Simulation summary

Crystal  Space group  Functional  Calculated band gap [eV]
Sr2MnPt3Si4  P-4m2  DFT-r2SCAN  0.00